Crystal	Space group	Theory	Remark	Result
Ag1 K1 P1 Rb1	P2<sub>1</sub>/m	DFT-PBEsol	-	unit cell volume 230.0 Å³; number of atoms in the cell 8
Co4 Ge3 Hf1	I4/mmm	AM05	-	cell volume V 198.9 Å³; number of atoms in the cell 16; volume per atom 12.43 Å³
BaGa12O19	P63mc	DFT-HSE06	-	cell volume (Z = 2) 672.6 Å³
ZrMoGe	Pnma	DFT-r2SCAN	-	volume of the unit cell 209.6 Å³; number of formula units Z 4
F6 In1 Ir1	R-3m	HISS	-	volume of the unit cell (hexagonal axes, 24 atoms) 489.6 Å³; volume per atom 20.40 Å³
HgS	C2	DFT (LDA)	-	unit cell volume (Z = 6) 251.3 Å³
Cd7 Se5 Te2	R3m	DFT-PBEsol	-	unit cell volume (hexagonal axes, Z = 3) 1255 Å³
Mg1 Te2 Zn1	P-4m2	r²SCAN+rVV10	-	unit cell volume 122.8 Å³; number of formula units Z 1
zinc-blende beryllium monosulfide	F-43m	DFT-PBE	-	volume of the conventional unit cell 115.9 Å³; number of formula units Z 4; volume per atom 14.49 Å³
TaNi2	I4/mmm	DFT-r2SCAN	-	unit cell volume 77.58 Å³; number of atoms in the cell 6
C4 Mg1 N4 S4 Zn1	I-4	TM	doubtful: it relaxed to a cell whose proportions differ from the given one's by over 8%	conventional cell volume 491.4 Å³; number of atoms in the cell 28
Al1 Cu2 Rh1 Sc4	R-3m	DFT-PBEsol	-	unit cell volume (hexagonal axes, Z = 3) 411.7 Å³
Al2 B1 P3	Imm2	DFT-r2SCAN	-	conventional cell volume (12 atoms) 207.4 Å³; volume per atom 17.29 Å³
H3 Li1 Ni1	Pm-3m	MS1	-	unit cell volume (5 atoms) 33.71 Å³; volume per atom 6.741 Å³
N1 O1 Ta1	I4<sub>1</sub>md	PET-OMAD-S (machine-learned potential)	-	unit-cell volume 155.6 Å³; number of formula units Z 4; volume per atom 12.97 Å³
Tl3Bi2Se5	C2/m	r²SCAN+rVV10	-	unit cell volume 574.8 Å³; number of atoms in the cell 20; volume per atom 28.74 Å³